## monoclinic SeSnTe in C2/m, #12, temperature: 600 K
r2SCAN+rVV10 results
median velocity of phonons carrying heat along the best-conducting direction: 1.7 km/s
median lifetime of phonons carrying heat along the best-conducting direction: 3.9 ps

## monoclinic sodium zinc oxide (Na₄ZnO₃) in Cc, #9
r²SCAN results
mass density: 2.91 g/cm^3
formation energy ΔEcp relative to the most competing phases: 28 meV/atom
cohesive energy of the solid: 3.25 eV/atom

## rhombohedral C₃Cr₆N in R3, #146
r²SCAN results
E_f: -0.07 eV/atom

## tetragonal lanthanum palladium germanide (LaPd₂Ge₂) in I4/mmm, #139
r²SCAN results
a-axis plasma energy: 4.5 eV
plasma energy along the c axis: 6.3 eV